Calculated properties

Ga2GeO5 (space group #63), H_i center
functional: hybrid DFT (HSE06)
remark: further charges may be stable
charge-state transition level (+1/-1) referenced to the VBM: 4.46 eV
charge-state transition level (+1/-1) under the CBM: 0.08 eV

4H-SiC, P_Si–Be_Si complex
functional: DFT (r2SCAN)
charge-state transition level (0/-1) referenced to the VBM: 0.41 eV